{"formula": "hexagonal TiZn₂", "sg": "P6/mmm, hexagonal", "xc": "r2SCAN meta-GGA", "volume of the conventional unit cell (Z = 1) [Å³]": 44.82}